Within HSEsol, AuAlTi$_{2}$O$_{6}$ (space group No. 123) is found to have a volume of the conventional unit cell of 106.4 Å³, a number of formula units Z of 1 and a volume per atom of 10.64 Å³. Within r²SCAN, Hf3Cu4Si2 (space group P-62m) is found to have a cell volume of 134.5 Å³ and a number of formula units Z of 1. Within r²SCAN, SrAu$_{2}$Al$_{5}$ (space group No. 71) is found to have a cell volume V of 312.3 Å³, a number of formula units Z of 2 and a volume per atom of 19.52 Å³. Within LDA, Cs2ICl (space group P4/mmm) is found to have a volume of the conventional unit cell of 150.8 Å³ and a number of formula units Z of 1. Within vdW-DF3-opt1, SrCaCo$_{4}$N$_{4}$ (space group No. 97) is found to have a unit cell volume of 282.8 Å³, a number of formula units Z of 2 and a volume per atom of 14.14 Å³. MgCdS2 (space group Pmc21) was studied in HSE06, where its unit cell volume (8 atoms) equals 192.4 Å³. LiCoBr$_{4}$ (space group No. 82) was studied in PET-OMat-S (machine-learned potential), where its unit-cell volume equals 407.0 Å³, its number of atoms in the cell equals 12 and its volume per atom equals 33.91 Å³. ScIn$_{3}$Se$_{6}$ (space group No. 146) was studied in r²SCAN, where its unit cell volume (hexagonal axes) equals 764.7 Å³ and its number of formula units Z equals 3.